Calculations on Nb3Cd (Pm-3n) with DFT-r2SCAN yield a ΔE_f of 0.16 eV per atom. With DFT-r2SCAN, we obtain for K3TaSe4 (I-43m) a ΔE_f of -1.32 eV per atom. With rev-vdW-DF2, we obtain for AlGePo (R-3m) a ΔE_f of -0.14 eV per atom. Calculations on KAgBi2O4 (C2) with DFT-r2SCAN yield a ΔE_f of -1.12 eV per atom. Calculations on NaSbO2 (sodium metaantimonite) (C2/c) with DFT-r2SCAN yield a ΔE_f of -1.62 eV per atom. Calculations on Fr3AlCl6 (P2_1/c) with r²SCAN+rVV10 yield a ΔE_f of -2.13 eV per atom. With r²SCAN+U+rVV10, we obtain for Cs2MnI4 (I-42m) a ΔE_f of -1.36 eV per atom. Calculations on TiWAl2 (P4/mmm) with DFT-PBEsol yield a ΔE_f of -0.15 eV per atom. With DFT-PBE, we obtain for EuAgP (P6_3/mmc) a ΔE_f of -0.80 eV per atom. With DFT-r2SCAN, we obtain for RbBaNb2S6 (P-3m1) a ΔE_f of -1.52 eV per atom. Calculations on TaNb3C2N2 (I4/mmm) with DFT-PBEsol yield a ΔE_f of -0.90 eV per atom. Calculations on GdCr4O12 (R3) with r²SCAN+U yield a ΔE_f of -2.08 eV per atom. With DFT-r2SCAN, we obtain for GeSb2O5 (Cmc2_1) a ΔE_f of -1.50 eV per atom. With DFT-r2SCAN, we obtain for FeTaO4 (iron orthotantalate) (C2/m) a ΔE_f of -2.47 eV per atom. Calculations on Ti3Ag3O (P4/mmm) with DFT-r2SCAN yield a ΔE_f of -0.82 eV per atom. Calculations on Mg2SiO4 (dimagnesium silicate) (Cmc2_1) with r²SCAN0 yield a ΔE_f of -2.93 eV per atom. Measurements on Mg2SiO4 (forsterite, Pnma) find a formation enthalpy of -2173 kJ/mol (298.15 K). With DFT-r2SCAN, we obtain for Li2Al3Sn (P4/mmm) a ΔE_f of -0.11 eV per atom. Calculations on MgSiO3 (magnesium metasilicate) (R-3c) with MACE-MPA-0+D3(BJ) (machine-learned potential) yield a ΔE_f of -2.76 eV per atom. Measurements on MgSiO3 (phase not stated) find a formation enthalpy of -369.89 kcal/mol (298.15 K). Calculations on LiInW2O8 (C2/c) with DFT-HSE06 yield a ΔE_f of -2.09 eV per atom. Calculations on NaAuO2 (sodium aurate) (C2/m) with DFT-r2SCAN yield a ΔE_f of -0.85 eV per atom. With r²SCAN+rVV10, we obtain for YI9 (R-3c) a ΔE_f of -0.55 eV per atom. With r²SCAN+rVV10, we obtain for Cs2KLiBr4 (P2_12_12) a ΔE_f of -1.91 eV per atom. With DFT-PBE, we obtain for Ti2BeSi2 (Immm) a ΔE_f of -0.62 eV per atom. With DFT-r2SCAN, we obtain for KBaTe4 (P4/nbm) a ΔE_f of -1.04 eV per atom. Calculations on cubic perovskite strontium tin oxide with DFT-HSE06 yield a ΔE_f of -2.24 eV per atom. Calculations on NaAuIn2 (Cmcm) with r²SCAN+rVV10 yield a ΔE_f of -0.36 eV per atom. Calculations on TmMg5In3 (Amm2) with DFT-r2SCAN yield a ΔE_f of -0.22 eV per atom. Calculations on BaCrS2 (P4/nmm) with DFT-r2SCAN yield a ΔE_f of -1.66 eV per atom. With r²SCAN+rVV10, we obtain for Mg8Mn2Ge5 (I4/m) a ΔE_f of -0.29 eV per atom. Calculations on NaIrS2 (P-3m1) with DFT-r2SCAN yield a ΔE_f of -0.86 eV per atom. Calculations on Pr2FeAlO6 (I4/mmm) with DFT-r2SCAN yield a ΔE_f of -3.07 eV per atom. With r²SCAN+rVV10, we obtain for Bi4SnTe7 (P3m1) a ΔE_f of -0.27 eV per atom. Measurements on Bi4SnTe7 (P-3m1) find a formation enthalpy of -255.8 kJ/mol (298 K, EMF).